{"formula": "AgRhGeS4", "sg": "Imma, #74", "case": "temperature: 300 K", "xc": "DFT-r2SCAN", "50% thermal conductivity accumulation frequency [cm^-1]": 42, "90% thermal conductivity accumulation frequency [cm^-1]": 146}
{"formula": "Hf5PtZn4(101)", "sg": "P4/mmm, #123", "case": "12.9 Å thick", "xc": "DFT (LDA)", "theoretical VBM–CBM gap [eV]": 0.00}
{"formula": "LiEu2IrO6", "sg": "P2_1/c, #14", "case": "193Ir nuclear gamma resonance (NGR) spectrum", "xc": "DFT-r2SCAN", "δIS (Ir, rel. to Ir metal) [mm/s]": 0.51}
{"formula": "K2LiMnO4", "sg": "C2/m", "xc": "r2SCAN+U", "mean vibrational wavenumber of the K sublattice [cm^-1]": 128, "mean vibrational wavenumber of the Li sublattice [cm^-1]": 412, "mean vibrational wavenumber of the Mn sublattice [cm^-1]": 364, "mean vibrational wavenumber of the O sublattice [cm^-1]": 390}
{"formula": "Ag3TeI", "sg": "R3, #146", "xc": "DFT-HSE06", "theoretical Eg^dir [eV]": 1.64, "theoretical energy gap including spin-orbit interaction [eV]": 1.36, "theoretical direct gap Eg,dir with spin-orbit coupling included [eV]": 1.39}
{"formula": "PuHBr4", "sg": "P-1, #2", "xc": "r2SCAN+rVV10", "opposite-spin valence band edge below the VBM [eV]": 1.71, "energy of the other spin channel's band edge above the conduction band minimum [eV]": 1.69}
{"formula": "CrSeS", "sg": "P6_3mc, #186", "case": "temperature: 300 K", "xc": "r2SCAN+rVV10", "phonon thermal conductivity (κph) [W m-1 K-1]": 30, "monoisotopic lattice thermal conductivity [W m-1 K-1]": 32, "polycrystalline lattice thermal conductivity (100 nm grain size) [W m-1 K-1]": 14, "lattice thermal diffusivity (D_lat) [mm²/s]": 15, "ρc_v [MJ/(m³ K)]": 1.98, "anharmonic linewidth/frequency (heat-capacity-weighted, %)": 0.48}
{"formula": "Tl3La2YS6", "sg": "C2/m, #12", "xc": "r2SCAN+rVV10", "electron effective mass at 6° from the normal to the bc plane [m₀]": 0.77, "electron effective mass me* along the b direction [m₀]": 1.3, "me* at 6° from c [m₀]": 1.9}
{"formula": "LaCu6", "sg": "P21/c", "xc": "DFT-r2SCAN", "lanthanum electric field gradient (Vzz) [×10²¹ V/m²]": 1.31, "lanthanum electric field gradient (EFG) asymmetry parameter": 0.39, "La NQCC (absolute value) [MHz]": 6.52, "maximum lanthanum nuclear quadrupole resonance (NQR) frequency [MHz]": 1.37}
{"formula": "ZnGaON", "sg": "Pmc2_1, #26", "xc": "DFT-r2SCAN", "stiffness matrix element C11 [GPa]": 267, "stiffness matrix element C12 [GPa]": 127, "stiffness matrix element C13 [GPa]": 101, "stiffness matrix element C22 [GPa]": 254, "stiffness matrix element C23 [GPa]": 89.7, "stiffness matrix element C33 [GPa]": 291}
{"formula": "amorphous (SiO2)0.837(La2O3)0.163", "xc": "r2SCAN+rVV10", "remark": "a learned potential made the glass; this method failed its lab check; its conductivities tend to be low", "Allen-Feldman thermal conductivity at room temperature [W m-1 K-1]": 0.649, "thermal diffusivity α at room temperature [mm²/s]": 0.349}
{"formula": "ScFeCoSi2", "sg": "I-4m2, #119", "xc": "DFT-r2SCAN", "resistivity–mean free path product along the worst axis [×10⁻¹⁶ Ω m²]": 15.8}
{"formula": "SrMg6Ag6", "sg": "Immm, #71", "xc": "DFT-r2SCAN", "CIELAB lightness L*": 94, "a* (CIELAB colour)": -2, "yellowness (b*)": 8, "C* value in CIELAB color space": 8}
{"formula": "YCu2InO4", "sg": "P-3m1, #164", "case": "p-type transport", "xc": "HSE06 with spin–orbit coupling", "S at carrier concentration 1e+18 cm⁻³ and T = 300 K [μV K⁻¹]": 755, "S at carrier concentration 1e+19 cm⁻³ and T = 300 K [μV K⁻¹]": 557, "S at carrier concentration 1e+20 cm⁻³ and T = 300 K [μV K⁻¹]": 359, "S at carrier concentration 1e+21 cm⁻³ and T = 300 K [μV K⁻¹]": 166}
{"formula": "CuZn4", "sg": "Cm", "xc": "DFT-r2SCAN", "NN Cu–Zn separation [angstrom]": 2.49, "smallest zinc–zinc separation d_min [angstrom]": 2.52}
{"formula": "HfTe2", "sg": "P6_3mc, #186", "xc": "r2SCAN+D3(BJ)", "bulk elastic modulus [GPa]": 26}